Calculated properties

Formula	Symmetry	Theory	Cell volume (4 atoms) [Å³]
ZnSnO2	P4mm	LDA	64.11